Computed values

Formula; Symmetry; Case; Theory; Result
Cr6CN3; R3; -; r²SCAN; "plasma frequency 1.63 eV; rms Fermi velocity 1.54 ×10⁵ m/s; resistivity times mean free path 30.3 ×10⁻¹⁶ Ω m²; lowest plasma frequency 1.56 eV; highest plasma frequency 1.77 eV; resistivity times mean free path along best axis 26.8 ×10⁻¹⁶ Ω m²"
ZnCo2Zr2; P4/mbm; -; r²SCAN; "mean Bader basin volume (Zr) 14.4 Å³; mean Bader basin volume (Co) 16.9 Å³; mean Bader basin volume (Zn) 18.3 Å³"
PtIrCaSi2; I-4m2; -; HSE12; lowest optical phonon at the zone centre (negative if imaginary) 111.8 cm⁻¹
In2CuAgNi2; P3m1; (11-20) plane strained biaxially by -1%; r²SCAN; lowest optical phonon at the zone centre (negative if imaginary) 76.19 cm⁻¹